DFT results

- Ta2Re4W [C2/m]: DFT-PBEsol bulk elastic modulus 324 GPa
- BiCl6CsCu2 [R-3, no. 148]: DFT-PBEsol min. optical phonon freq. at Γ (imag. as negative) 22.75 cm-1, relative permittivity εr (electronic contribution, averaged over directions) 3.642, orientationally averaged refractive index in the long-wavelength limit 1.908, linear birefringence (e-ray index minus o-ray index) -0.365
- Ca3In4Mg4 [Immm, no. 71]: DFT-r2SCAN bulk resistivity at room temperature 33.0 μΩ-cm
- zinc blende AsGa, (As_Ga + V_Ga) complex: DFT-HSE06 (remark: As_Ga–v_Ga(+1) can rearrange into a lower defect; As_Ga–v_Ga can rearrange into a lower defect; v_Ga can rearrange into a lower defect) E_bind (positive means attraction) for As_Ga•• + V_Ga′ -> (As_Ga–V_Ga)• 0.97 eV
- Ag4Ga2Mg [I4/mmm, no. 139]: DFT-r2SCAN formation energy from the elements 0.02 eV/atom
- Ru3PtGa4 [Pmmm]: DFT-r2SCAN n(Ga 4p) per atom summed over filled states 2.0, occupied Ga 4p band center relative to the Fermi level -4.30 eV
- crawfordite (CNa3O7PSr): DFT-r2SCAN EFG tensor eigenvalue Vzz for Sr -4.30 ×10²¹ V/m², EFG asymmetry parameter η at the Sr site 0.17, Sr quadrupolar coupling constant CQ (absolute value) 31.7 MHz, highest-frequency Sr NQR line 5.27 MHz, EFG tensor eigenvalue Vzz for C 3.09 ×10²¹ V/m², EFG asymmetry parameter η at the C site 0.13
- BaSr2BiO6 [P21/c]: DFT-r2SCAN mean atoms-in-molecules (AIM) charge on Ba 1.57 e, mean atoms-in-molecules (AIM) charge on Sr 1.62 e, mean atoms-in-molecules (AIM) charge on Bi 2.58 e, mean atoms-in-molecules (AIM) charge on O -1.23 e
- B2 MnNi [Pm-3m], neutral Mn vacancy: DFT-r2SCAN M_tot(with vacancy) − M_tot(pristine) -4.35 Bohr magnetons
- AgAuTe4 [P2/c], electrons: r2SCAN+SOC (remark: The undoped crystal's own electrons and holes change the coefficient by 10 μV/K or more up to 10¹⁹ per cm³ at 300 K, up to 10²⁰ at 600 K and up to 10²⁰ at 900 K, and the second set's often at heavier doping and lower temperature too. Those values, of which some even have their sign reversed, hang on the overlap, and on giving electrons and holes the same relaxation time. r2SCAN can close a real gap. HSE06 gives these bands a gap of 0.05 eV) S (900 K, doping 1e+18 cm⁻³) -10 μV K⁻¹, S (900 K, doping 1e+19 cm⁻³) -15 μV K⁻¹, S (900 K, doping 1e+20 cm⁻³) -62 μV K⁻¹, S (900 K, doping 1e+21 cm⁻³) -93 μV K⁻¹
- HfNZr2 [Cmc2_1, no. 36]: PBEsol+SOC Drude plasma frequency 2.6 eV, root-mean-square Fermi velocity 0.25 ×10⁶ m/s, DOS at EF summed over both spin channels 0.74 per eV per atom, electron–phonon mass-enhancement parameter λ 0.37, transport electron-phonon coupling constant 0.39, λtr-weighted median phonon energy 20 meV
- Sr2GeSe4 [Ama2], Ge vacancy, in the growth that favours it most: r2SCAN+rVV10 with HSE06 band edges formation energy at the VBM for charge state -4 10.49 eV